Simulation summary

| formula | space group | case | method | remark | result |
|---|---|---|---|---|---|
| Ba₄Ag₂O | P2₁/m, No. 11 | - | r2SCAN | - | plasma frequency 1.49 eV; rms Fermi velocity 2.65 ×10⁵ m/s; resistivity times mean free path 63.7 ×10⁻¹⁶ Ω m²; lowest plasma frequency 1.39 eV; highest plasma frequency 1.61 eV; resistivity times mean free path along best axis 53.6 ×10⁻¹⁶ Ω m² |
| wolframite-type MgMoO4 | P2/c | neutral Mo vacancy, Mo-rich | r2SCAN | - | unrelaxed formation energy 18.55 eV |
| CsCu₂Sc₃Te₆ | C2/m, No. 12 | - | r2SCAN with spin–orbit coupling | The undoped crystal's own electrons and holes change the coefficient by 10 μV/K or more up to 10¹⁹ per cm³ at 300 K, up to 10¹⁹ at 600 K and up to 10²⁰ at 900 K, and the second set's often at heavier doping and lower temperature too. Those values hang on the gap, and on giving electrons and holes the same relaxation time. r2SCAN usually makes a gap too narrow. HSE06 gives these bands a gap of 0.47 eV | undoped Seebeck coefficient (third, 300 K) 43 μV/K; undoped Seebeck coefficient (third, 600 K) 43 μV/K; undoped Seebeck coefficient (third, 900 K) 62 μV/K |
| LaNi₇O₁₂ | Im3̄, No. 204 | at 3 gigapascals | PBEsol | - | magnetic moment 0.19 μB/atom |
| Mg4CdTe5 | P3m1 | (11-20) surface, ending in Mg4CdTe5 over Mg4CdTe5, from the bulk band edges | r2SCAN+rVV10 | - | surface ionization energy 5.76 eV |
| AgCdAlTe₃ | Cm, No. 8 | - | at 0 K, r2SCAN | - | largest clamped Pockels coefficient r 7.77 pm/V; largest clamped n³r over the permittivity along the field 16.34 pm/V; clamped n³r in the best direction 167.1 pm/V |
| MgCdZnO₃ | P3m1, No. 156 | - | r2SCAN | - | volume 13.3 Å³/atom |
| Sr₂ZnBiAs | P2₁/m, No. 11 | - | r2SCAN+rVV10 | without LO-TO splitting | highest zone-center phonon 268 cm-1 |
| SrB₂O₄ | Pbcn, No. 60 | - | r2SCAN | - | elastic constant (C11) 184 GPa; elastic constant (C12) 65.6 GPa; elastic constant (C13) 55.9 GPa; elastic constant (C22) 262 GPa; elastic constant (C23) 28.9 GPa; elastic constant (C33) 67.1 GPa |
| Li₂CaGeO₄ | I4̄2m, No. 121 | germanium on the lithium site (GeLi) | HSE06 | - | transition level above valence band (+3/+1) 2.77 eV; transition level below conduction band (+3/+1) 3.41 eV; transition level above valence band (+1/0) 5.01 eV; transition level below conduction band (+1/0) 1.17 eV; transition level above valence band (-2/-3) 5.62 eV; transition level below conduction band (-2/-3) 0.56 eV |
| Cu₂InAlSe₂S₂ | C2, No. 5 | - | r2SCAN | - | strongest infrared line 410 cm-1; strongest infrared line's intensity 445 km/mol; total infrared intensity 1936 km/mol; highest polar longitudinal frequency 432 cm-1 |
| La2AuIn2 | C2/m | - | r2SCAN | - | width of hyperbolic range 0.00 eV; mean interband ε2 from 800 to 2500 nm 31 |